DFT results

non-crystalline O60Al40, ytterbium incorporated on the aluminum site (Yb_Al), site-averaged, EF at VBM, μ from fcc Yb and fcc Al
functional: r²SCAN
remark: the same calculation in HSE06 failed its lab check; a learned potential made the glass
E_form for charge state 0: 0.57 eV
E_form for charge state -1: 3.99 eV

film of tetragonal ZnSnAs2 (100) on cubic BeSe (100)
functional: r²SCAN+rVV10
work per unit area to separate the interface into two free surfaces: 0.86 J/m2
shortest distance across the interface: 2.21 Å
interface dipole (ID): -1.10 eV

Cu1 F6 Pt1 (space group #148), under uniaxial strain of +2% in the [0001] direction
functional: GGA-PBEsol
lowest q = 0 optical phonon frequency ν_opt (minus sign if imaginary): 117.6 cm-1

Au5 Y6 Zn1 (space group #65)
functional: r²SCAN
per-atom electron population of the occupied Y(4d) states: 2.2
occupied Y 4d band centre relative to EF: -2.48 eV
per-atom electron population of the occupied Au(5d) states: 9.6
occupied Au 5d band centre relative to EF: -5.08 eV
per-atom electron population of the occupied Zn(3d) states: 9.9
occupied Zn 3d band centre relative to EF: -7.29 eV